Simulation summary

V4CrCoO12 (P1)
functional: r2SCAN+U
elastic modulus c45: -3.4 GPa
elastic modulus c46: -2.7 GPa
elastic modulus c56: -2.0 GPa

Ti4SiN2 (Cmcm), (001) surface, ending in TiSi over Ti and, on the other side, ending in Ti over N
functional: DFT (r2SCAN)
γ_avg: 2.28 J m⁻²
half the trace of the mean surface stress tensor (tensile positive): 3.3 N/m

Ni2K3SbO6 (C2/m)
functional: r2SCAN+U
E_above_hull: 8 meV/atom
mass per unit volume: 4.89 g/cm^3
formation energy per atom including spin-orbit coupling: -1.610 eV atom⁻¹

RhSnIrO6 (P42nm)
functional: DFT (r2SCAN)
magnetization M: 0.0 Bohr magnetons per atom

PtRhFeTi (I-4m2)
functional: DFT (r2SCAN)
remark: metallic, and in good metals electrons carry most of the heat
ratio of bulk modulus to shear modulus: 2.50
longitudinal wave velocity: 5.26 km/s
transverse speed of sound: 2.69 km/s
Debye sound velocity v_D: 3.01 km/s
Θ_D: 370 K
κ_L,min: 1.0 W/m·K

RbLiSe (P4/nmm), -1.2% uniaxial strain along [100]
functional: DFT (PBEsol)
E_strain: 0.506 meV/atom
longitudinal stress in uniaxial tension (+) or compression (−): -0.489 GPa

SnZrTe (P4/nmm)
functional: DFT (PBEsol)
remark: doubtful
electronic DOS in a window of about ±0.2 eV centered on the Fermi energy: 0.212 states/eV per atom

Ra2SrRuO6 (Fm-3m)
functional: DFT (r2SCAN)
DOS(E_F): 0.56 per eV per atom

MgTiIr2 (Fm-3m)
functional: DFT (PBEsol)
longitudinal sound velocity v_l (polycrystalline): 5.316 km/s
isotropic aggregate V_S: 2.979 km/s
θ_D from elastic constants: 405.9 K

rhombohedral double perovskite TaBiBa2O6
functional: DFT (r2SCAN)
a: 6.094 angstrom
unit cell dimension c: 14.72 angstrom
mass per unit volume: 8.005 g/cm^3
mean NN distance: 2.177 angstrom

TiEu2SbO7 (Ima2)
functional: DFT (r2SCAN)
Fermi-level DOS including spin-orbit effects: 0.70 per eV per atom

HfSiO4 covered by Fe3Mg
functional: DFT (r2SCAN)
remark: a learned potential made the glass
Φ_m of the separated electrode: 3.368 eV
rigid work of separation: 1.446 J m⁻²

VCdTlO4 (P21/m)
functional: r2SCAN+rVV10 shifted to the HSE06 gap
static refractive index n(0): 2.08
high-frequency dielectric constant ε_∞: 4.34
n(589 nm): 2.15
long-wavelength Δn: 0.092
optical birefringence at 589 nm: 0.100
constringence: 21

Sr2Bi2O7 (Imma)
functional: r2SCAN + spin-orbit coupling
remark: The undoped crystal's own electrons and holes change the coefficient by 10 μV/K or more up to 10¹⁸ per cm³ at 600 K and up to 10¹⁹ at 900 K, and the second set's often at heavier doping and lower temperature too. Those values, of which some even have their sign reversed, hang on the gap, and on giving electrons and holes the same relaxation time. r2SCAN usually makes a gap too narrow. HSE06 gives these bands a gap of 1.71 eV
undoped Seebeck coefficient at 600 K: -555 μV/K
undoped Seebeck coefficient at 900 K: -394 μV/K

ZnCaBaP2 (Cmc21), holes in the valence band
functional: r2SCAN + spin-orbit coupling
remark: The undoped crystal's own electrons and holes change the coefficient by 10 μV/K or more up to 10¹⁸ per cm³ at 900 K, and the second set's often at heavier doping and lower temperature too. Those values hang on the gap, and on giving electrons and holes the same relaxation time. r2SCAN usually makes a gap too narrow. HSE06 gives these bands a gap of 1.18 eV
thermoelectric power at 600 K and a carrier density of 1e+18 cm⁻³: 612 μV/K
thermoelectric power at 600 K and a carrier density of 1e+19 cm⁻³: 416 μV/K
thermoelectric power at 600 K and a carrier density of 1e+20 cm⁻³: 226 μV/K
thermoelectric power at 600 K and a carrier density of 1e+21 cm⁻³: 75 μV/K

Sn3MnBa4O12 (Im-3m)
functional: r2SCAN+U
Bader volume averaged over Ba sites: 21.0 Å^3
Bader volume averaged over Mn sites: 7.1 Å^3
Bader volume averaged over Sn sites: 9.5 Å^3
Bader volume averaged over O sites: 12.6 Å^3